DFT results

According to r2SCAN+rVV10, Ca3Sr5Te8 (space group R-3m, No. 166) has an avg. on-site spring constant k of Sr of 68 N/m, an avg. on-site spring constant k of Ca of 56 N/m and an avg. on-site spring constant k of Te of 69 N/m. At the r2SCAN level, Sn4ZnPd3Sr2 (space group P-4m2, No. 115) shows a plasma energy ħω_p of 4.93 eV, a Fermi velocity vF (rms) of 7.21 ×10⁵ m/s, a resistivity–mean free path product (ρλ) of 15.0 ×10⁻¹⁶ Ω m², a minimum unscreened plasma frequency of 3.66 eV, a maximum plasma frequency of 5.46 eV and a ρλ along the most favorable axis of 12.2 ×10⁻¹⁶ Ω m². At the r2SCAN+U+rVV10 level, Rb3Cd2CrCl9 (space group C2/m) shows an effective valence band density of states (300 K) of 2.7e+19 per cm³, a ΔE to next VB (same spin) of 1.20 eV and a separation of the valence-band edges of the two spin channels of 2.36 eV. According to r2SCAN+SOC, YLuGe2 (space group Pbcm) (2 + 2 superlattice) has a volume of 21.8 Å³/atom. According to r2SCAN, CrNb2Ti8Sb5 (space group I422, No. 97) has a highest spin moment in any atom-centred sphere of 2.62 Bohr magnetons. At the r2SCAN+SOC level, InAg5F8 (space group C2/m, No. 12) (remark: The undoped crystal's own electrons and holes change the coefficient by 10 μV/K or more up to 10¹⁸ per cm³ at 600 K and up to 10²⁰ at 900 K, and the second set's often at heavier doping and lower temperature too. Those values, of which some even have their sign reversed, hang on the gap, and on giving electrons and holes the same relaxation time. r2SCAN usually makes a gap too narrow. HSE06 gives these bands a gap of 2.23 eV; The holes are so heavy that they may hop rather than move in bands, which the calculation assumes) shows an undoped conductivity σ divided by scattering time τ at 600 K of 0.0056 ×10¹⁸ per Ω m s and an undoped conductivity σ divided by scattering time τ at 900 K of 0.14 ×10¹⁸ per Ω m s. At the r2SCAN level, Ti2Zr3Si3 (space group P63/mcm, No. 193) shows a ⟨V_Bader⟩(Zr) of 16.5 Å^3, a ⟨V_Bader⟩(Ti) of 11.1 Å^3 and a ⟨V_Bader⟩(Si) of 22.8 Å^3. At the r2SCAN+rVV10 with HSE06 band edges level, a V(Te) center in As2Te2Se (space group R-3m, No. 166) (remark: further charges may be stable) shows a (2+/0) charge transition level above the VBM of 0.55 eV and a (2+/0) charge transition level below the CBM of 0.27 eV. According to r2SCAN+rVV10, Cs2ZrSe3 (space group Cmcm) (at 300 K) has a median phonon MFP for thermal transport of 3.1 nm, a median group velocity of heat-carrying phonons of 1.7 km/s and a median relaxation time of heat-carrying phonons of 1.3 ps. At the r2SCAN level, Cr4AuS8 (space group F-43m, No. 216) shows a μ0M of 0.46 T and a spin polarization P at the Fermi energy of 52 %. According to r2SCAN, La2PbCaO6 (space group R3, No. 146) has a mean net atomic charge of Ca from Bader analysis of 1.57 e, a mean net atomic charge of Pb from Bader analysis of 2.08 e, a mean net atomic charge of La from Bader analysis of 2.14 e and a mean net atomic charge of O from Bader analysis of -1.32 e. At the r2SCAN level, Pd14CrSc (space group P4/mmm, No. 123) shows an orbital-resolved DOS at EF for Sc 3d (eV⁻¹ per Sc atom) of 0.14, an orbital-resolved DOS at EF for Cr 3d (eV⁻¹ per Cr atom) of 1.88 and an orbital-resolved DOS at EF for Pd 4d (eV⁻¹ per Pd atom) of 1.17. At the r2SCAN level, Sn2Sc2Sr2O (space group I4/mmm, No. 139) shows an interband imaginary permittivity ε″ at 3 eV of 10 and an interband imaginary permittivity ε″ at 5 eV of 5.2. According to HSE06+D3, PbCaCl4 (space group C2/m, No. 12) has a net magnetic moment μ of 0.00 μ_B/atom. At the r2SCAN+SOC level, C7H7NO4S (space group P21/c, No. 14) shows a hole-band spin splitting of 0.00 meV, a valence-band spin-splitting coefficient α of 0.00 eV Å, an energy separation of the spin-split conduction bands of 0.00 meV and a linear spin-splitting coefficient of the conduction band of 0.00 eV Å. At the HSE06 level, a Cl(O) center in Bi6ZnO15P2 (space group C2, No. 5) (site 4c at 0.07 0.91 0.71) (remark: further charges may be stable) shows a (1+/0) charge transition level above the VBM of 3.37 eV, a (1+/0) charge transition level below the CBM of 0.69 eV, a (0/1−) charge transition level above the VBM of 3.89 eV and a (0/1−) charge transition level below the CBM of 0.17 eV.